Simulation summary

Ba3Fe2NbO9 (P-3m1)
functional: r²SCAN+U
resistivity times mean free path along worst axis: 147 ×10⁻¹⁶ Ω m²
spin polarisation of current: 100 %

Y2Te2S (No. 72)
functional: r²SCAN+rVV10
formation energy: -1.87 eV/atom

Ba2NiRhZn6 (R-3m)
functional: DFT (r2SCAN)
electrons per atom (filled shells, Zn 3d): 10
band centre from the Fermi level (filled shells, Zn 3d): -7.30 eV

Ca2Rh3PdGa4 (No. 115)
functional: DFT (r2SCAN)
resistivity times mean free path along worst axis: 25.4 ×10⁻¹⁶ Ω m²

Ti2IrPd (No. 123)
functional: DFT (r2SCAN)
sizes of spin moments (with spin-orbit coupling, Ti): 0.38 μB

Ba3P2Se8 (No. 14), Ba vacancy defect (v_Ba), site 4e at 0.42 0.52 0.33, in the growth that favours it most
functional: r²SCAN+rVV10 with HSE06 band edges
remark: further charges may be stable
formation energy with Fermi level in mid gap: 1.23 eV

LaZn3Sb3 (No. 194)
functional: r²SCAN+rVV10
energy above hull: 39 meV/atom
cohesive energy: 2.98 eV/atom
density: 6.16 g/cm³
formation energy with spin-orbit coupling: -0.457 eV/atom

Ag2Al2TeS3 (No. 5), (001)-oriented surface, outermost layer S, subsurface Al, from the bulk band edges
functional: DFT (r2SCAN)
surface ionization energy: 6.25 eV

MgNbZnIn (No. 47)
functional: DFT (r2SCAN)
formation energy: -0.10 eV/atom

HfZrAgH3 (No. 129)
functional: DFT (r2SCAN)
volume: 11.4 Å³/atom

AlInAs2(001) [zincblende (100)] on an InAs(100) substrate, lattice match 4
functional: r²SCAN+rVV10
remark: not checked against measurements
valence offset (film less substrate): -0.19 eV
conduction offset (film less substrate): 0.91 eV

V11Cu (No. 71)
functional: DFT (PBEsol)
remark: doubtful: the average over energy may be far from the value at the Fermi level itself, and can even change the other way
density of states within about 0.4 eV of the Fermi level: 1.249 states/eV per atom

Hf3AuC (No. 63)
functional: DFT (r2SCAN)
shear modulus: 89.5 GPa
Young's modulus: 228 GPa
Poisson ratio: 0.27
density: 14.2 g/cm³
hydrostatic bulk modulus: 168 GPa
universal anisotropy index: 0.13

CoIrGa2 (No. 225)
functional: DFT (r2SCAN)
unscreened plasma energy of free electrons: 4.84 eV
lowest plasmon: 19.98 eV
plasmonic quality −ε1/ε2 at 633 nm: 0.10
sunlight absorbed by an opaque piece: 44 %
daylight through a 10 nm film: 25 %
mean interband ε2 from 800 to 2500 nm: 20

ScIr2Al (No. 225), on the lattice of ScIr2Cd
functional: MS2
density of states within about 0.2 eV of the Fermi level: 0.106 states/eV per atom

P-3m1 CaMg2As2(0001) on P42/mnm GeO2(100)
functional: r²SCAN+rVV10 with HSE06 band edges
valence offset (film less substrate): 3.48 eV
conduction offset (film less substrate): 1.58 eV